RbCl(110)/TlI(001) heterojunction by r2SCAN+rVV10 with HSE06 band edges → VBO (RbCl relative to TlI) -2.06 eV, CBO (RbCl relative to TlI) 1.98 eV
Cu3AsS4(010)/V2O5(001) heterojunction by r2SCAN+rVV10 with HSE06 band edges → VBO (Cu3AsS4 relative to V2O5) 1.93 eV, CBO (Cu3AsS4 relative to V2O5) 0.07 eV
LaN(100)/GeAsSe(001) heterojunction by r2SCAN+rVV10 with HSE06 band edges → VBO (LaN relative to GeAsSe) 1.51 eV, CBO (LaN relative to GeAsSe) -0.129 eV
ZnRh2O4(110)/tetragonal HfO2(100) heterojunction by r2SCAN+rVV10 with HSE06 band edges → VBO (ZnRh2O4 relative to HfO2) 2.04 eV, CBO (ZnRh2O4 relative to HfO2) -1.33 eV
Al2TiO5(010)/rhombohedral GeTe(11-20) heterojunction by r2SCAN+rVV10 with HSE06 band edges → VBO (Al2TiO5 relative to GeTe) -4.27 eV, CBO (Al2TiO5 relative to GeTe) -0.250 eV
SeO2(100)/SrCaSi(001) heterojunction by r2SCAN+rVV10 with HSE06 band edges → VBO (SeO2 relative to SrCaSi) -2.53 eV, CBO (SeO2 relative to SrCaSi) 1.64 eV
Sr2ZnN2(001)/InAs(100) heterojunction by r2SCAN+rVV10 with HSE06 band edges → VBO (Sr2ZnN2 relative to InAs) 0.272 eV, CBO (Sr2ZnN2 relative to InAs) 1.60 eV
MgO(100)/SrO(100) heterojunction by r2SCAN+rVV10 with HSE06 band edges → VBO (MgO relative to SrO) -0.550 eV, CBO (MgO relative to SrO) 1.37 eV
LaAsTe(001)/BaO(100) heterojunction by r2SCAN+rVV10 with HSE06 band edges → VBO (LaAsTe relative to BaO) 1.99 eV, CBO (LaAsTe relative to BaO) -0.78 eV
TiO2(110) (P42/mnm)/MgF2(110) heterojunction, lattice match 4 by r2SCAN+rVV10 with HSE06 band edges → VBO (TiO2 relative to MgF2) 3.27 eV, CBO (TiO2 relative to MgF2) -2.99 eV
hexagonal GaN(10-10)/6H SiC(0001)A heterojunction, lattice match 2 by r2SCAN+rVV10 with dielectric-dependent hybrid r2SCAN band edges (remark: this method missed its lab check) → VBO (GaN relative to SiC) -0.94 eV, CBO (GaN relative to SiC) -0.52 eV
MgCl2(0001)/PbO(100) heterojunction by r2SCAN+rVV10 with HSE06 band edges → VBO (MgCl2 relative to PbO) -3.61 eV, CBO (MgCl2 relative to PbO) 0.49 eV